Crystal	Symmetry	Functional	Remark	Result	experimental value
WAl4	Cm	r²SCAN	-	energy above hull (E_hull) 34 meV per atom; cohesive energy per atom 4.62 eV/atom; N(EF) 0.33 per eV per atom; bare Sommerfeld coefficient 3.90 mJ/(mol K²); ρ_calc 6.12 g cm⁻³; E_form (SOC) -0.143 eV/atom	density 6.04 g/cm³ (X-ray)
NaCrSe2	R-3m	r²SCAN	-	CV,m at 50 K 26.0 J/(mol K); CV,m at 100 K 63.2 J/(mol K); CV,m at 200 K 88.0 J/(mol K); CV,m at 298 K 94.0 J/(mol K); CV,m at 600 K 98.4 J/(mol K); CV,m at 1000 K 99.2 J/(mol K)	-
Ag₃OF	C2/m	r²SCAN	-	energy above hull (E_hull) 62 meV per atom; cohesive energy per atom 2.97 eV/atom; N(EF) 0.07 per eV per atom; bare Sommerfeld coefficient 0.80 mJ/(mol K²); ρ_calc 8.00 g cm⁻³	-
SnMgHo	I4/mmm	r²SCAN	4f levels left out	energy above hull (E_hull) 0.0 meV per atom; N(EF) 0.32 per eV per atom; bare Sommerfeld coefficient 2.25 mJ/(mol K²); ρ_calc 6.79 g cm⁻³; E_form (SOC) -0.654 eV/atom	-
ordered ScAs₀.₅P₀.₅	R-3m	r²SCAN	-	energy above hull (E_hull) 3 meV per atom; cohesive energy per atom 5.22 eV/atom; N(EF) 0.11 per eV per atom; bare Sommerfeld coefficient 0.52 mJ/(mol K²); ρ_calc 4.14 g cm⁻³	-
AlCr₄Nb	F-43m	r²SCAN	-	energy above hull (E_hull) 220 meV per atom; cohesive energy per atom 3.91 eV/atom; N(EF) 0.42 per eV per atom; bare Sommerfeld coefficient 5.94 mJ/(mol K²); ρ_calc 6.91 g cm⁻³	-
BiGa₃Au₄Ba₂	P-4m2	r²SCAN	-	energy above hull (E_hull) 52 meV per atom; cohesive energy per atom 3.46 eV/atom; N(EF) 0.52 per eV per atom; bare Sommerfeld coefficient 12.2 mJ/(mol K²); ρ_calc 10.03 g cm⁻³; E_form (SOC) -0.600 eV/atom	-
Ni₂In in which Ag and Al respectively replace 6 of 16 Ni and 2 of 8 In atoms	-	r²SCAN	it fails the test of stability	volume change on formation from the elements -10.77 %; enthalpy of formation from the elements -0.0750 eV/atom; energy relative to the lowest-energy decomposition products 0.1648 eV/atom	-